DFT results

According to r2SCAN, AlGe in Cm has a number of electrons in occupied 3p states per Al atom of 1.8, a normalized first moment of the occupied Al 3p projected density of states about E_F of -4.65 eV, a number of electrons in occupied 4s states per Ge atom of 1.3, a normalized first moment of the occupied Ge 4s projected density of states about E_F of -8.63 eV, a number of electrons in occupied 4p states per Ge atom of 2.9 and a normalized first moment of the occupied Ge 4p projected density of states about E_F of -3.19 eV.
At the r2SCAN+rVV10 level, AsTe3 in R-3m shows a magnetic moment of 0.0 μB per atom.
At the HSEsol level, CuNiRuW in Pmmm shows an atomic volume of 12 Å³ per atom.
According to r2SCAN, Co5Ni12Y2 in R-3m has a formation energy per atom of -0.2 eV atom⁻¹.
At the HSE06 level, C2ClY3 in P-3m1 shows a formation energy per atom of -1.0 eV atom⁻¹.
At the HSE06 level, Ga on Ge's site in SrGa2Ge2O8 in P21/c (site 4e at 0.06 0.08 0.74) shows a (0/+1) thermodynamic transition level above the valence band edge of 0.89 eV, a (0/+1) thermodynamic transition level below the conduction band edge of 4.26 eV, a (-1/0) thermodynamic transition level above the valence band edge of 1.37 eV and a (-1/0) thermodynamic transition level below the conduction band edge of 3.77 eV.
At the r2SCAN + SOC level, holes in Ag2HgS3SeSn in Cm (remark: The undoped crystal's own electrons and holes change the coefficient by 10 μV/K or more up to 10¹⁸ per cm³ at 300 K, up to 10¹⁹ at 600 K and up to 10²⁰ at 900 K, and the second set's often at heavier doping and lower temperature too. Those values, of which some even have their sign reversed, hang on the gap, and on giving electrons and holes the same relaxation time. r2SCAN usually makes a gap too narrow. HSE06 gives these bands a gap of 0.83 eV) shows a thermoelectric power at 600 K and a carrier density of 1e+18 cm⁻³ of -101 μV K⁻¹, a thermoelectric power at 600 K and a carrier density of 1e+19 cm⁻³ of 287 μV K⁻¹, a thermoelectric power at 600 K and a carrier density of 1e+20 cm⁻³ of 278 μV K⁻¹ and a thermoelectric power at 600 K and a carrier density of 1e+21 cm⁻³ of 133 μV K⁻¹.
According to r2SCAN shifted to the HSE06 gap, BiZnO3 in P-1 has a calculated energy difference ΔE (absorption onset minus band gap) of 0.16 eV, a direct absorption onset at α = 10 μm⁻¹ of 2.37 eV, a direct contribution to the absorption coefficient at 589 nm of 0.00 per μm and an ideal solar cell efficiency for a 0.5 μm thick absorber with direct absorption only of 14.8 %.
According to PBEsol, the point defect Ti_{Hf} in AlB2-type hafnium diboride (1-in-8 replacement) has a ΔE_sub of 0.1 eV.
At the r2SCAN level, CdMg5O6 in P-6m2 (using the Mg5ZnO6 cell parameters) shows a calculated minimum direct band gap of 2.317 eV.
According to HSE06+D3, alpha-oxygen in C2/m (under an applied pressure of 4.5 GPa) (remark: doubtful: two programs disagree under rVV10) has a mean distance to the closest neighbouring atom of 1.207 angstrom.
According to r2SCAN, AlGa6Mn6Si5 in P4mm has a bulk modulus B_0 of 153 GPa.
According to HSE06, germanium diffusing interstitially in zincblende zinc selenide (neutral) (remark: this method missed its lab check) has a barrier to long-range migration in 3D of 0.55 eV.
At the r2SCAN with HSE06 band edges level, the point defect N_{Al} in Al5C3N in P63/mmc (4f (1/3, 2/3, z) with z = 0.05) (remark: further charges may be stable) shows a ZPL for capture of a valence-band hole (initial charge state -3) of 1.66 eV, a reorganization energy for hole capture by the q = -3 defect of 0.57 eV, a mean phonon energy ħω for hole capture at q = -3 of 68 meV, a lower bound on the Huang–Rhys factor S for hole capture in charge state -3 of 8.4, a classical activation energy for non-radiative capture of a hole by the defect with charge -3 of 0.53 eV and a PL peak position for radiative hole capture by the -3 charge state of 1.10 eV.
According to HSE06, the (11-1) surface of YTaO4 in P21/c (ending in O over O and O, from the bulk band edges) has a surface electron affinity of 3.5 eV.
According to r2SCAN, In2IrMg in Cmcm has a density of states at the Fermi energy including spin-orbit interaction of 0.36 per eV per atom.